Simulation summary

LaNi2B2 [C2/c]
functional: r²SCAN
cell volume V: 262.4 Å³
number of atoms in the cell: 20

RhMo$_3$ [Pm-3n]
functional: BEEF-vdW
cell volume V: 124.3 Å³
number of atoms in the cell: 8

ZnCu$_8$Sr$_7$O$_{16}$ [Fmm2]
functional: r2SCAN+U
cell volume V: 1661 Å³
number of atoms in the cell: 128

TcVKO$_5$ [C2/c]
functional: r²SCAN
cell volume V: 436.8 Å³
number of formula units Z: 4